Simulation summary

CuZnAg₈La₁₀ in I4/mmm / DFT (PBEsol) / conventional cell volume: 1037 Å³ / number of atoms in the cell: 40
3C-gallium phosphide / B3LYP / conventional cell volume: 169.2 Å³ / number of atoms in the cell: 8
In₃ZnLaBa in P3m1 / DFT (PBEsol) / conventional cell volume: 171.8 Å³ / number of formula units Z: 1
InAg₂Ce in Fm3̄m / r2SCAN meta-GGA / conventional cell volume (Z = 4): 362.7 Å³